Computed values

[r2SCAN] K3CrO3 (I-43m): total magnetic moment = 0.00 μB per formula unit
[r²SCAN+U] Ti5CaBa4O15 (P4/mmm): total magnetic moment = 0.00 μB per formula unit
[r2SCAN] Co4Sc4Ge7 (I4/mmm): total magnetic moment = 0.00 μB per formula unit
[r²SCANh] Lu7GeNb7WO32 (P1): total magnetic moment = 0.00 μB per formula unit
[r2SCAN] NaKSb2O6 (R-3): total magnetic moment = 0.00 μB per formula unit
[r2SCAN] Na4Si2As2O3 (P321): total magnetic moment = 0.00 μB per formula unit
[r²SCAN+rVV10] Rh2RbH7 (Cmmm): total magnetic moment = 0.00 μB per formula unit
[r2SCAN] Zn15Hf16WO48 (P1): total magnetic moment = 2.00 μB per formula unit
[r²SCAN+rVV10] Cu3Na3SeS2 (Cmcm): total magnetic moment = 0.00 μB per formula unit
[r²SCAN+U] Pd2NiO3 (P42/mmc): total magnetic moment = 0.00 μB per formula unit
[LDA] VAu2 (Immm) (remark: other calculations of this phase find no net moment): total magnetic moment = 1.45 μB per formula unit
[r2SCAN] Sn2MgO5 (C2/c): total magnetic moment = 0.00 μB per formula unit
[PBEsol+SOC] BiFeCu (P4/nmm) (remark: another spin order may be lower): total magnetic moment = 2.42 μB per formula unit
[PBEsol] AlNiCo2 (C2/m) (remark: another spin order may be lower): total magnetic moment = 2.64 μB per formula unit
[PBEsol] Mn2VGe (P4/mmm): total magnetic moment = 0.95 μB per formula unit
[r²SCAN+rVV10] MgF2 (P-3m1): total magnetic moment = 0.00 μB per formula unit
[PBEsol] In2Mn (P4/mmm) (remark: other calculations of this phase find no net moment): total magnetic moment = 2.12 μB per formula unit
[r2SCAN] Fe2Rb2Si2O7 (P-31m) (remark: another spin order may be lower): total magnetic moment = 8.00 μB per formula unit
[r2SCAN] Ag2Pt5Mg (P4/mmm): total magnetic moment = 0.00 μB per formula unit
[r2SCAN] WV2HfSrO11 (Cc): total magnetic moment = 0.00 μB per formula unit
[r²SCAN+rVV10] AuZn2SbO6 (P-1): total magnetic moment = 0.00 μB per formula unit
[r2SCAN] InCe2 (P63/mmc): total magnetic moment = 2.92 μB per formula unit
[r2SCAN] Bi2Li3Na (P63/mmc): total magnetic moment = 0.00 μB per formula unit
[LDA] CrSeBr (P3m1): total magnetic moment = 3.0 μB per formula unit